Simulation summary

ZrHf5S3 (R3, No. 146); LDA; volume of the conventional unit cell (hexagonal axes, 27 atoms) 497.8 Å³
C4H4Cl2HgN2O (P21/c, No. 14); r²SCAN+D3(BJ); volume of the conventional unit cell 732.6 Å³; number of formula units Z 4
MgGa2SnN4 (Pmm2); LDA; volume of the conventional unit cell (8 atoms) 100.1 Å³; volume per atom 12.51 Å³
OsBaF6 (R-3m, No. 166); r2SCAN; volume of the conventional unit cell (hexagonal axes) 354.6 Å³; number of atoms in the cell 24; volume per atom 14.77 Å³
LiNaSe2 (P-6m2, No. 187); PBEsol; volume of the conventional unit cell 350.9 Å³; number of formula units Z 4
BiSb3Se3Te3 (R3m, No. 160); PBE+D3(BJ); volume of the conventional unit cell (hexagonal axes) 875.3 Å³; number of formula units Z 3; volume per atom 29.18 Å³
TaNb3Sb4 (Cm); MACE-MPA-0+D3(BJ) (machine-learned potential); volume of the conventional unit cell 667.1 Å³; number of formula units Z 4; volume per atom 20.85 Å³
wurtzite InAs (P63mc); LDA; volume of the conventional unit cell 109.4 Å³; number of formula units Z 2; volume per atom 27.34 Å³
Co3V (P63/mmc, No. 194); MEAM (force field); volume of the conventional unit cell 268.5 Å³; number of atoms in the cell 24
In2Li2SiS6 (Cc, No. 9); RPBE; volume of the conventional unit cell (Z = 4) 1071 Å³; volume per atom 24.33 Å³
TmAgS2 (I41md); r2SCAN; volume of the conventional unit cell 340.2 Å³; number of atoms in the cell 16
Rh4Ti (I4/m, No. 87); r2SCAN; volume of the conventional unit cell 139.8 Å³; number of formula units Z 2
barium diselenide (P3121, No. 152); r²SCAN+rVV10; volume of the conventional unit cell (9 atoms) 302.9 Å³
GeHfCSn (P3m1, No. 156); rev-vdW-DF2; volume of the conventional unit cell (Z = 2) 159.7 Å³
AlGaZn3Se6 (R3m, No. 160); PBEsol; volume of the conventional unit cell (hexagonal axes, Z = 3) 737.0 Å³
BaNa2O2 (P-3m1, No. 164); r²SCAN+rVV10; volume of the conventional unit cell 83.05 Å³; number of atoms in the cell 5